Within DFT-r2SCAN, Hf₂FeCoRh₂Al₂ (space group P4̄m2, tetragonal) is found to have a cell volume of 116.0 Å³ and a number of atoms in the cell of 8.

Within DFT-r2SCAN, DyCr₄Al₈ (space group I4/mmm, tetragonal) is found to have a cell volume (26 atoms) of 420.7 Å³ and a volume per atom of 16.18 Å³.

Within DFT-r2SCAN, Al4N2PAs (space group I-4) is found to have a cell volume of 240.6 Å³ and a number of formula units Z of 2.

Within DFT-PBEsol, Nb₂Se₅ (space group I4/mmm, tetragonal) is found to have a cell volume (Z = 2) of 545.8 Å³.

Within DFT-PBEsol, MoP (space group P63/mmc) is found to have a cell volume (4 atoms) of 56.59 Å³.

Within PET-MAD-S 1.6 (machine-learned potential), HfReSn2S8 (space group C2/m) is found to have a cell volume (24 atoms) of 550.3 Å³ and a volume per atom of 22.93 Å³.

Fr₂AuCl₅ (space group P4/mmm, tetragonal) was studied in DFT-PBEsol, where its cell volume (8 atoms) equals 269.8 Å³.

OsWO₂Cl₆ (space group Pc, monoclinic) was studied in r2SCAN+rVV10, where its cell volume equals 425.4 Å³, its number of atoms in the cell equals 20 and its volume per atom equals 21.27 Å³.